Simulation summary

Compound & Space group & Method & Result \\
\hline
Mn4Fe2Ga3 & I4/mmm & r²SCAN & cell volume V (Z = 2) 244.8 Å³ \\
intermetallic Ag5Zn3 & P2/m, monoclinic & N12 & cell volume (8 atoms) 128.1 Å³; volume per atom 16.01 Å³ \\
Ca2Mn2AsCl5 & P-3m1 & r2SCAN+U+rVV10 & unit cell volume 526.4 Å³; number of atoms in the cell 20 \\
La3B2 & C2/m & r²SCAN & unit cell volume 1978 Å³; number of formula units Z 16 \\
intermetallic Au3Ag2 & C2/m, monoclinic & r2SCAN+rVV10 & unit cell volume (Z = 2) 170.9 Å³; volume per atom 17.09 Å³ \\
Bi6S2Te7 & C2/m, monoclinic & GGA-PBEsol & unit cell volume (30 atoms) 964.9 Å³ \\
SrAu3Ga & P4/nmm & HSE & cell volume V 226.2 Å³; number of formula units Z 2; volume per atom 22.62 Å³ \\
Mn2STe & Pmc2_1, orthorhombic & r²SCAN & unit cell volume 216.3 Å³; number of formula units Z 2; volume per atom 27.04 Å³ \\
SnSi3 (tin silicide) & P3m1, trigonal & GGA-PBEsol & volume of the conventional unit cell 93.10 Å³; number of atoms in the cell 4; volume per atom 23.28 Å³ \\
intermetallic Ta3VCu2 & Amm2, orthorhombic & GGA-PBEsol & volume of the conventional unit cell (Z = 2) 178.5 Å³ \\
intermetallic Li2La2Co15 & R-3m, rhombohedral & r²SCAN & unit-cell volume (hexagonal axes) 764.9 Å³; number of atoms in the cell 57; volume per atom 13.42 Å³ \\
Mo4AuGeC2 & P-6m2, hexagonal & SevenNet-0 (machine-learned potential) & unit cell volume 109.4 Å³; number of atoms in the cell 8 \\
SrCrHO2 & Pmma, orthorhombic & r²SCAN & unit cell volume 111.5 Å³; number of formula units Z 2 \\
KMoCl6 (potassium molybdenum chloride) & C2, monoclinic & r2SCAN+U+rVV10 & cell volume V (Z = 2) 447.2 Å³ \\
Ag2Br4Cl & C2/m, monoclinic & r2SCAN+rVV10 & unit-cell volume 772.0 Å³; number of formula units Z 4; volume per atom 27.57 Å³ \\
CaGa2O(BO3)2 & R-3c, rhombohedral & r²SCAN & unit cell volume (hexagonal axes) 987.1 Å³; number of atoms in the cell 72 \\